{"formula": "NaRe2O2F6", "sg": "C2/m", "xc": "r²SCAN", "bare intraband plasma frequency ħω_p [eV]": 4.19, "minimum unscreened plasma energy over polarizations [eV]": 0.03, "energy of the lowest-lying plasmon [eV]": 3.47, "interband absorption edge [eV]": 3.75, "width Δ(ħω) of the transparency band above the plasmon [eV]": 0.28, "negative of the ratio of the real to the imaginary part of the permittivity at 633 nm": 7.9}
{"formula": "SrMg4Ga4", "sg": "P4_2/nmc", "xc": "r²SCAN", "bare intraband plasma frequency ħω_p [eV]": 2.71, "minimum unscreened plasma energy over polarizations [eV]": 1.84, "energy of the lowest-lying plasmon [eV]": 12.02, "negative of the ratio of the real to the imaginary part of the permittivity at 633 nm": 0.18, "opaque-surface solar absorptance α_sol [%]": 35, "daylight transmittance of a 10 nm film [%]": 14}
{"formula": "MoPt2-type WPt2", "xc": "r²SCAN", "bare intraband plasma frequency ħω_p [eV]": 6.08, "minimum unscreened plasma energy over polarizations [eV]": 3.95, "opaque-surface solar absorptance α_sol [%]": 39, "daylight transmittance of a 10 nm film [%]": 15, "hyperbolic bandwidth [eV]": 0.18, "average imaginary part of the interband relative permittivity (800–2500 nm)": 28}
{"formula": "Sc3NbO", "sg": "Pm-3m", "xc": "r²SCAN", "bare intraband plasma frequency ħω_p [eV]": 3.73, "energy of the lowest-lying plasmon [eV]": 8.60, "opaque-surface solar absorptance α_sol [%]": 43, "daylight transmittance of a 10 nm film [%]": 23, "average imaginary part of the interband relative permittivity (800–2500 nm)": 26}
{"formula": "lanthanum diarsenide", "sg": "Cmce", "xc": "r²SCAN+rVV10", "bare intraband plasma frequency ħω_p [eV]": 4.69, "minimum unscreened plasma energy over polarizations [eV]": 0.78, "energy of the lowest-lying plasmon [eV]": 15.46, "opaque-surface solar absorptance α_sol [%]": 47, "daylight transmittance of a 10 nm film [%]": 44, "hyperbolic bandwidth [eV]": 1.43}
{"formula": "Mg4Au2In5", "sg": "P2/m", "xc": "r²SCAN", "bare intraband plasma frequency ħω_p [eV]": 6.47, "minimum unscreened plasma energy over polarizations [eV]": 5.85, "energy of the lowest-lying plasmon [eV]": 10.95, "negative of the ratio of the real to the imaginary part of the permittivity at 633 nm": 1.7, "opaque-surface solar absorptance α_sol [%]": 16, "daylight transmittance of a 10 nm film [%]": 18}
{"formula": "Pa6C5H", "sg": "C2/m", "xc": "r²SCAN", "bare intraband plasma frequency ħω_p [eV]": 4.39, "minimum unscreened plasma energy over polarizations [eV]": 4.24, "energy of the lowest-lying plasmon [eV]": 16.76, "opaque-surface solar absorptance α_sol [%]": 47, "daylight transmittance of a 10 nm film [%]": 25, "hyperbolic bandwidth [eV]": 0.00}
{"formula": "LaYAsSe", "sg": "R3m", "xc": "r²SCAN+rVV10", "bare intraband plasma frequency ħω_p [eV]": 4.47, "energy of the lowest-lying plasmon [eV]": 1.55, "width Δ(ħω) of the transparency band above the plasmon [eV]": 0.42, "opaque-surface solar absorptance α_sol [%]": 56, "daylight transmittance of a 10 nm film [%]": 69, "hyperbolic bandwidth [eV]": 0.00}
{"formula": "Ca2SbO2Se2", "sg": "C2/m", "xc": "r²SCAN", "bare intraband plasma frequency ħω_p [eV]": 2.20, "minimum unscreened plasma energy over polarizations [eV]": 0.39, "energy of the lowest-lying plasmon [eV]": 1.20, "interband absorption edge [eV]": 1.96, "width Δ(ħω) of the transparency band above the plasmon [eV]": 0.75, "opaque-surface solar absorptance α_sol [%]": 74}
{"formula": "Sr2Rh12P7", "sg": "P-3", "xc": "r²SCAN", "bare intraband plasma frequency ħω_p [eV]": 2.14, "minimum unscreened plasma energy over polarizations [eV]": 1.97, "energy of the lowest-lying plasmon [eV]": 18.26, "opaque-surface solar absorptance α_sol [%]": 45, "daylight transmittance of a 10 nm film [%]": 22, "hyperbolic bandwidth [eV]": 0.00}
{"formula": "Y5Ir3", "sg": "P6_3/mcm", "xc": "r²SCAN", "bare intraband plasma frequency ħω_p [eV]": 2.15, "minimum unscreened plasma energy over polarizations [eV]": 2.06, "energy of the lowest-lying plasmon [eV]": 11.66, "negative of the ratio of the real to the imaginary part of the permittivity at 633 nm": 0.25, "opaque-surface solar absorptance α_sol [%]": 41, "daylight transmittance of a 10 nm film [%]": 26}
{"formula": "CaPd2Ga2", "sg": "P4/nmm", "xc": "r²SCAN", "bare intraband plasma frequency ħω_p [eV]": 4.80, "minimum unscreened plasma energy over polarizations [eV]": 4.35, "energy of the lowest-lying plasmon [eV]": 11.16, "negative of the ratio of the real to the imaginary part of the permittivity at 633 nm": 1.3, "opaque-surface solar absorptance α_sol [%]": 27, "daylight transmittance of a 10 nm film [%]": 38}
{"formula": "La2Pt6Si", "sg": "P-3m1", "xc": "r²SCAN", "bare intraband plasma frequency ħω_p [eV]": 3.63, "minimum unscreened plasma energy over polarizations [eV]": 3.38, "energy of the lowest-lying plasmon [eV]": 12.33, "opaque-surface solar absorptance α_sol [%]": 45, "daylight transmittance of a 10 nm film [%]": 20, "hyperbolic bandwidth [eV]": 0.00}
{"formula": "Lu5Re2C7", "sg": "Cmmm", "xc": "r²SCAN", "bare intraband plasma frequency ħω_p [eV]": 2.89, "minimum unscreened plasma energy over polarizations [eV]": 1.21, "energy of the lowest-lying plasmon [eV]": 19.56, "opaque-surface solar absorptance α_sol [%]": 56, "daylight transmittance of a 10 nm film [%]": 32, "hyperbolic bandwidth [eV]": 0.00}
{"formula": "ScHf4Zr4", "sg": "I4/mmm", "xc": "r²SCAN", "bare intraband plasma frequency ħω_p [eV]": 3.99, "minimum unscreened plasma energy over polarizations [eV]": 3.84, "energy of the lowest-lying plasmon [eV]": 8.07, "negative of the ratio of the real to the imaginary part of the permittivity at 633 nm": 0.34, "opaque-surface solar absorptance α_sol [%]": 38, "daylight transmittance of a 10 nm film [%]": 29}
{"formula": "CoCuGa2", "sg": "P4/mmm", "xc": "r²SCAN", "bare intraband plasma frequency ħω_p [eV]": 5.44, "minimum unscreened plasma energy over polarizations [eV]": 3.42, "energy of the lowest-lying plasmon [eV]": 16.37, "opaque-surface solar absorptance α_sol [%]": 41, "daylight transmittance of a 10 nm film [%]": 25, "hyperbolic bandwidth [eV]": 0.00}
{"formula": "Ba3AgAu3", "sg": "Imm2", "xc": "r²SCAN", "bare intraband plasma frequency ħω_p [eV]": 3.27, "minimum unscreened plasma energy over polarizations [eV]": 3.03, "energy of the lowest-lying plasmon [eV]": 7.24, "negative of the ratio of the real to the imaginary part of the permittivity at 633 nm": 0.33, "opaque-surface solar absorptance α_sol [%]": 48, "daylight transmittance of a 10 nm film [%]": 43}
{"formula": "Ca2MgIn6", "sg": "P-3m1", "xc": "r²SCAN", "bare intraband plasma frequency ħω_p [eV]": 4.98, "minimum unscreened plasma energy over polarizations [eV]": 3.69, "energy of the lowest-lying plasmon [eV]": 11.16, "negative of the ratio of the real to the imaginary part of the permittivity at 633 nm": 0.51, "opaque-surface solar absorptance α_sol [%]": 28, "daylight transmittance of a 10 nm film [%]": 20}
{"formula": "La4Mg3In", "sg": "R-3m", "xc": "r²SCAN", "bare intraband plasma frequency ħω_p [eV]": 2.45, "minimum unscreened plasma energy over polarizations [eV]": 2.19, "energy of the lowest-lying plasmon [eV]": 10.53, "negative of the ratio of the real to the imaginary part of the permittivity at 633 nm": 0.21, "opaque-surface solar absorptance α_sol [%]": 41, "daylight transmittance of a 10 nm film [%]": 23}
{"formula": "CaYGa2", "sg": "Amm2", "xc": "r²SCAN", "bare intraband plasma frequency ħω_p [eV]": 2.56, "minimum unscreened plasma energy over polarizations [eV]": 1.19, "energy of the lowest-lying plasmon [eV]": 12.84, "opaque-surface solar absorptance α_sol [%]": 49, "daylight transmittance of a 10 nm film [%]": 30, "hyperbolic bandwidth [eV]": 0.04}
{"formula": "ThRhSi3", "sg": "I4mm", "xc": "r²SCAN", "bare intraband plasma frequency ħω_p [eV]": 3.98, "minimum unscreened plasma energy over polarizations [eV]": 2.82, "energy of the lowest-lying plasmon [eV]": 16.97, "opaque-surface solar absorptance α_sol [%]": 45, "daylight transmittance of a 10 nm film [%]": 19, "hyperbolic bandwidth [eV]": 0.00}
{"formula": "LaNiZn4", "sg": "P-6m2", "xc": "r²SCAN", "bare intraband plasma frequency ħω_p [eV]": 4.62, "minimum unscreened plasma energy over polarizations [eV]": 4.33, "energy of the lowest-lying plasmon [eV]": 12.25, "negative of the ratio of the real to the imaginary part of the permittivity at 633 nm": 0.08, "opaque-surface solar absorptance α_sol [%]": 37, "daylight transmittance of a 10 nm film [%]": 23}
{"formula": "Gd2RuPt", "sg": "P4/mmm", "xc": "r²SCAN", "bare intraband plasma frequency ħω_p [eV]": 3.63, "minimum unscreened plasma energy over polarizations [eV]": 3.23, "energy of the lowest-lying plasmon [eV]": 11.99, "negative of the ratio of the real to the imaginary part of the permittivity at 633 nm": 0.10, "opaque-surface solar absorptance α_sol [%]": 41, "daylight transmittance of a 10 nm film [%]": 25}
{"formula": "Zr6SnN", "sg": "R-3", "xc": "r²SCAN", "bare intraband plasma frequency ħω_p [eV]": 2.29, "minimum unscreened plasma energy over polarizations [eV]": 2.24, "energy of the lowest-lying plasmon [eV]": 15.61, "opaque-surface solar absorptance α_sol [%]": 45, "daylight transmittance of a 10 nm film [%]": 22, "hyperbolic bandwidth [eV]": 0.00}